Computed values

Formula  Symmetry  Theory  Result
RbRh2P2  I4/mmm  r²SCAN  cell volume V (Z = 2) 210.7 Å³
AcBrF2  R-3m  r2SCAN+rVV10  cell volume V (hexagonal axes, 24 atoms) 520.8 Å³
As3Te2Se  P-3m1  r2SCAN+D4  cell volume V 305.6 Å³; number of formula units Z 2; volume per atom 25.47 Å³
Sc2SSe2  C2/m  PBEsol  cell volume V 444.2 Å³; number of atoms in the cell 20
PbSnO2  P4mm  LDA  cell volume V 69.80 Å³; number of formula units Z 1
Li4Zn4AsP3  Cm  PBEsol  cell volume V (24 atoms) 361.2 Å³; volume per atom 15.05 Å³
PtPdNi4  F-43m  r²SCAN  cell volume V (Z = 4) 290.2 Å³; volume per atom 12.09 Å³
Ca4HgO5  I4/m  MACE-MPA-0 (machine-learned potential)  cell volume V (20 atoms) 285.0 Å³
Sr2CaCu6(BO3)6  C2  r2SCAN+U  cell volume V (Z = 4) 1583 Å³; volume per atom 11.99 Å³
Sn3C2Si3  P3m1  r2SCAN+rVV10  cell volume V 144.9 Å³; number of atoms in the cell 8; volume per atom 18.11 Å³
Ge11Ir5O32  Pmm2  r²SCAN  cell volume V (Z = 1) 469.9 Å³
Pr2ZnO4  Cmce  r²SCAN  cell volume V (Z = 4) 383.9 Å³
WSO6  P4mm  PBE  cell volume V (Z = 1) 101.4 Å³; volume per atom 12.67 Å³
CrB-type TiB  -  SevenNet-l3i5 (machine-learned potential)  cell volume V (8 atoms) 85.23 Å³; volume per atom 10.65 Å³
TaZnGa2  Cmmm  r²SCAN  cell volume V (Z = 2) 125.3 Å³; volume per atom 15.66 Å³
CS2  R-3c  rVV10  cell volume V (hexagonal axes) 1815 Å³; number of formula units Z 24
Cd4Zn2Se3STe2  C2  Stillinger-Weber (force field)  cell volume V (24 atoms) 653.8 Å³
Al6PAs5  P3m1  GFN1-xTB (tight binding)  cell volume V (12 atoms) 259.1 Å³; volume per atom 21.59 Å³
ZrPt2Ni  P4/mmm  PET-OMat-S (machine-learned potential)  cell volume V (4 atoms) 61.98 Å³
FrRbMnF6  F-43m  r²SCAN  cell volume V (Z = 4) 700.0 Å³
NaGaTi2O6  Pmm2  r²SCAN  cell volume V (20 atoms) 255.0 Å³
NaAu3TiTe4  P-43m  MS2  cell volume V (9 atoms) 264.2 Å³; volume per atom 29.35 Å³
Si3As4  P-43m  PET-OMat-S (machine-learned potential)  cell volume V 154.6 Å³; number of atoms in the cell 7; volume per atom 22.09 Å³
AuGaSb  P-1  r²SCAN  cell volume V (Z = 2) 136.1 Å³